First-principles data

| compound | symmetry | system | theory | result |
|---|---|---|---|---|
| intermetallic Ag₆Al₅ | P1 | - | r2SCAN meta-GGA | energy above hull 44 meV/atom; cohesive energy 3.20 eV/atom; states at Fermi level 0.30 per eV per atom; unenhanced Sommerfeld coefficient 7.7 mJ/(mol K²); density 7.19 g/cm³ |
| Cs1 O1 Te2 Ti2 | P4/mmm | - | r2SCAN+rVV10 | energy above hull 0.0 meV/atom; cohesive energy 4.80 eV/atom; states at Fermi level 0.30 per eV per atom; unenhanced Sommerfeld coefficient 4.20 mJ/(mol K²); density 5.50 g/cm³; formation energy with spin-orbit coupling -1.715 eV/atom |
| intermetallic Y₆PdCu₅ | Cmmm | - | r2SCAN meta-GGA | energy above hull 26 meV/atom; cohesive energy 4.36 eV/atom; states at Fermi level 0.58 per eV per atom; unenhanced Sommerfeld coefficient 16.4 mJ/(mol K²); density 6.34 g/cm³ |
| intermetallic ScIrCoSn | F-43m | (110) face, 4.4 Å thick layer | PBEsol+DMFT | electronic heat capacity coefficient γ 8.456 mJ/(mol K²) |
| intermetallic Ba₃Au₈ | Immm | - | r2SCAN meta-GGA | energy above hull 24 meV/atom; cohesive energy 3.72 eV/atom; states at Fermi level 0.27 per eV per atom; unenhanced Sommerfeld coefficient 7.2 mJ/(mol K²); density 11.21 g/cm³; formation energy with spin-orbit coupling -0.659 eV/atom |
| Ag2 S3 Se1 Si1 Sr1 | P1 | - | r2SCAN meta-GGA | isochoric heat capacity (50 K) 78.4 J/(mol K); isochoric heat capacity (100 K) 126.4 J/(mol K); isochoric heat capacity (200 K) 166.4 J/(mol K); isochoric heat capacity (298 K) 181.6 J/(mol K); isochoric heat capacity (600 K) 194.4 J/(mol K); isochoric heat capacity (1000 K) 197.6 J/(mol K) |
| C1 Cr2 Sn1 | P6₃/mmc | - | PBEsol+DMFT | electronic heat capacity coefficient γ 24.484 mJ/(mol K²) |
| Ag6Ga | R-3m | - | r2SCAN meta-GGA | energy above hull 41 meV/atom; cohesive energy 2.83 eV/atom; states at Fermi level 0.27 per eV per atom; unenhanced Sommerfeld coefficient 4.55 mJ/(mol K²); density 9.92 g/cm³ |